Simulation summary

CuRuTa2 [Cmmm] by LDA => mean atomic volume 14.8 Å³ per atom